First-principles data

Q: What does r2SCAN-L give for Pd₃InSn₂ (P6₃/mmc) (remark: doubtful: it includes the strain energy of another functional's geometry)?
A: The energy relative to the P6/mmm order with 60% unlike pairs is 51.14 meV/atom.